Calculated properties

[r2SCAN] hexagonal Cr4GeAsN2 in P-6m2: mean Bader charge (Cr) = 1.20 e, mean Bader charge (Ge) = -0.69 e, mean Bader charge (As) = -0.89 e, mean Bader charge (N) = -1.61 e
[r2SCAN] tetragonal Zr12TaIn3 in P4/mmm: mean Bader charge (Zr) = 0.52 e, mean Bader charge (Ta) = -1.80 e, mean Bader charge (In) = -1.50 e
[r2SCAN] orthorhombic Pd3Pt2Zn3 in Immm: mean Bader charge (Pd) = -0.31 e, mean Bader charge (Pt) = -0.38 e, mean Bader charge (Zn) = 0.56 e
[r2SCAN] Ba2RuO5 in P4/mmm: mean Bader charge (Ba) = 1.63 e, mean Bader charge (Ru) = 2.23 e, mean Bader charge (O) = -1.10 e
[r2SCAN+rVV10] KAcTe2 in P63/mmc: mean Bader charge (K) = 0.81 e, mean Bader charge (Ac) = 1.92 e, mean Bader charge (Te) = -1.36 e
[r2SCAN] Au6Sn2Bi in C2/c: mean Bader charge (Au) = -0.37 e, mean Bader charge (Sn) = 0.80 e, mean Bader charge (Bi) = 0.61 e
[r2SCAN] monoclinic BaBiO3 in C2/m: mean Bader charge (Ba) = 1.60 e, mean Bader charge (Bi) = 2.17 e, mean Bader charge (O) = -1.26 e
[r2SCAN] Bi2Pd(SeO3)4 in P21/c: mean Bader charge (Bi) = 2.12 e, mean Bader charge (Pd) = 0.95 e, mean Bader charge (Se) = 2.07 e, mean Bader charge (O) = -1.12 e
[r2SCAN] Ca3Ir2Al2 in Pbcm: mean Bader charge (Ca) = 1.33 e, mean Bader charge (Ir) = -2.97 e, mean Bader charge (Al) = 0.97 e
[r2SCAN+rVV10] Ti2F13 in P-1: mean Bader charge (Ti) = 2.49 e, mean Bader charge (F) = -0.38 e
[r2SCAN] monoclinic Y2Ni3Si2 in C2/m: mean Bader charge (Y) = 1.58 e, mean Bader charge (Ni) = -0.72 e, mean Bader charge (Si) = -0.49 e
[r2SCAN+rVV10] Rb3Sr2NpS6 in C2/m: mean Bader charge (Rb) = 0.80 e, mean Bader charge (Sr) = 1.52 e, mean Bader charge (Np) = 2.08 e, mean Bader charge (S) = -1.26 e
[r2SCAN] tetragonal Hf2TiN3 in I4/mmm: mean Bader charge (Hf) = 2.13 e, mean Bader charge (Ti) = 1.65 e, mean Bader charge (N) = -1.97 e
[r2SCAN] rhombohedral Zr3NbFe8 in R3m: mean Bader charge (Zr) = 1.37 e, mean Bader charge (Nb) = 0.71 e, mean Bader charge (Fe) = -0.60 e
[r2SCAN+rVV10] orthorhombic C6H6AgClO4 in Cmcm: mean Bader charge (Ag) = 0.71 e, mean Bader charge (H) = 0.10 e, mean Bader charge (C) = -0.06 e, mean Bader charge (O) = -1.04 e, mean Bader charge (Cl) = 3.27 e
[r2SCAN] tetragonal La3As2O7Br in P4_2/mnm: mean Bader charge (La) = 2.20 e, mean Bader charge (As) = 1.72 e, mean Bader charge (O) = -1.33 e, mean Bader charge (Br) = -0.75 e
[r2SCAN+U] monoclinic Ca5CoO6 in C2/m: mean Bader charge (Ca) = 1.52 e, mean Bader charge (Co) = 1.30 e, mean Bader charge (O) = -1.48 e
[r2SCAN+rVV10] cubic BaCl2 in Fm-3m: mean Bader charge (Ba) = 1.63 e, mean Bader charge (Cl) = -0.81 e
[r2SCAN] Sr3ScIn4 in P4/mmm: mean Bader charge (Sr) = 1.26 e, mean Bader charge (Sc) = 1.37 e, mean Bader charge (In) = -1.29 e
[r2SCAN] LuFeB4 in Pbam: mean Bader charge (Lu) = 1.76 e, mean Bader charge (Fe) = 0.47 e, mean Bader charge (B) = -0.56 e
[r2SCAN+U] triclinic Sr8MgMn6O20 in P1: mean Bader charge (Sr) = 1.61 e, mean Bader charge (Mg) = 1.72 e, mean Bader charge (Mn) = 1.88 e, mean Bader charge (O) = -1.29 e
[r2SCAN] SrMnZrN3 in P21/m: mean Bader charge (Sr) = 1.49 e, mean Bader charge (Mn) = 1.26 e, mean Bader charge (Zr) = 2.30 e, mean Bader charge (N) = -1.68 e
[r2SCAN] Mg3RhPt2 in P-3m1: mean Bader charge (Mg) = 1.61 e, mean Bader charge (Rh) = -1.27 e, mean Bader charge (Pt) = -1.79 e
[r2SCAN] triclinic Sr8Au2P in P-1: mean Bader charge (Sr) = 0.85 e, mean Bader charge (Au) = -2.12 e, mean Bader charge (P) = -2.23 e
[r2SCAN] rhombohedral V6Zn in R-3: mean Bader charge (V) = 0.13 e, mean Bader charge (Zn) = -0.75 e
[r2SCAN] orthorhombic V3W in Immm: mean Bader charge (V) = 0.41 e, mean Bader charge (W) = -1.24 e
[r2SCAN] Zn4P6N12Te in I-43m: mean Bader charge (Zn) = 1.11 e, mean Bader charge (P) = 3.65 e, mean Bader charge (N) = -2.14 e, mean Bader charge (Te) = -0.64 e
[r2SCAN] orthorhombic La2PtSn3 in Pmm2: mean Bader charge (La) = 1.53 e, mean Bader charge (Pt) = -1.43 e, mean Bader charge (Sn) = -0.55 e
[r2SCAN+rVV10] tetragonal RbKGeBr4 in I4mm: mean Bader charge (Rb) = 0.87 e, mean Bader charge (K) = 0.88 e, mean Bader charge (Ge) = 0.99 e, mean Bader charge (Br) = -0.68 e
[r2SCAN] tetragonal LaIrPtGa2 in P4/nmm: mean Bader charge (La) = 1.68 e, mean Bader charge (Ir) = -1.06 e, mean Bader charge (Pt) = -1.51 e, mean Bader charge (Ga) = 0.45 e
[r2SCAN+U] triclinic Cu2V3(P5TeO20)(PO4) in P1: mean Bader charge (Cu) = 1.24 e, mean Bader charge (V) = 2.20 e, mean Bader charge (P) = 3.89 e, mean Bader charge (O) = -1.46 e, mean Bader charge (Te) = 2.59 e
[r2SCAN] orthorhombic Cs3AgSi4 in Pmmn: mean Bader charge (Cs) = 0.74 e, mean Bader charge (Ag) = -0.35 e, mean Bader charge (Si) = -0.47 e